We ran r²SCAN on tetragonal trimolybdenum phosphide (I-42m) and found that its imaginary dielectric function ε2 (interband only) at 3 eV is 23 and its imaginary dielectric function ε2 (interband only) at 5 eV is 12.
When tetragonal Ca2InPd4Si3 (P-4m2) is calculated with r²SCAN, the imaginary dielectric function ε2 (interband only) at 0.5 eV is 69, the imaginary dielectric function ε2 (interband only) at 0.75 eV is 60, the imaginary dielectric function ε2 (interband only) at 1 eV is 33, the imaginary dielectric function ε2 (interband only) at 1.25 eV is 23, the imaginary dielectric function ε2 (interband only) at 1.5 eV is 17 and the imaginary dielectric function ε2 (interband only) at 2 eV is 13.
We ran r²SCAN on cubic BiPtSe (P2_13) and found that its imaginary dielectric function ε2 (interband only) at 0.5 eV is 70, its imaginary dielectric function ε2 (interband only) at 0.75 eV is 35, its imaginary dielectric function ε2 (interband only) at 1 eV is 16, its imaginary dielectric function ε2 (interband only) at 1.25 eV is 17, its imaginary dielectric function ε2 (interband only) at 1.5 eV is 20 and its imaginary dielectric function ε2 (interband only) at 2 eV is 19.
We ran r²SCAN on tetragonal GaSiTi4 (P4/mcc) and found that its imaginary dielectric function ε2 (interband only) at 0.5 eV is 55, its imaginary dielectric function ε2 (interband only) at 0.75 eV is 42, its imaginary dielectric function ε2 (interband only) at 1 eV is 30, its imaginary dielectric function ε2 (interband only) at 1.25 eV is 25, its imaginary dielectric function ε2 (interband only) at 1.5 eV is 22 and its imaginary dielectric function ε2 (interband only) at 2 eV is 21.